Within Boltzmann equation in r²SCAN, Li3MoO4 [#121] (temperature: 300) is found to have a mean width of the phonons, as a share of their frequency, at 300 K by the Boltzmann equation in r2SCAN of 8.08 %. Within Boltzmann equation in r²SCAN, GeVO4 [#109] (temperature: 300) is found to have a mean width of the phonons, as a share of their frequency, at 300 K by the Boltzmann equation in r2SCAN of 1.71 % and a share of the lattice thermal conductivity that is tunnelling between modes at 300 K by the Boltzmann equation in r2SCAN of 4.25 %.